Computed values

formula, space group, system, method, EA − E_VBM of the defect (HSE06) [eV], ΔE between deepest V_S level and nearest band edge (HSE06) [eV]
PdPS, Pbcn, S vacancy, the study of a defect in HSE06 (with r2SCAN+rVV10's lattice and size correction), 1.53, 0.33